{"compound": "ZrTiRu", "space_group": "Imma", "method": "DFT-r2SCAN", "distance between the nearest titanium and ruthenium atoms [Å]": 2.60, "distance between the nearest zirconium and ruthenium atoms [Å]": 2.88}
{"compound": "RbRaVS4", "space_group": "P21/m", "method": "r2SCAN+rVV10", "distance between the nearest vanadium and sulfur atoms [Å]": 2.13, "distance between the nearest radium and sulfur atoms [Å]": 3.21, "distance between the nearest rubidium and sulfur atoms [Å]": 3.42}
{"compound": "PbInPuBr6", "space_group": "P-31c", "method": "r2SCAN+U", "distance between the nearest plutonium and bromine atoms [Å]": 2.89, "distance between the nearest lead and bromine atoms [Å]": 3.04, "distance between the nearest indium and bromine atoms [Å]": 3.31}
{"compound": "VCrCoPt", "space_group": "Pmmm", "method": "DFT-r2SCAN", "distance between the nearest chromium and platinum atoms [Å]": 2.64, "distance between the nearest vanadium and cobalt atoms [Å]": 2.64}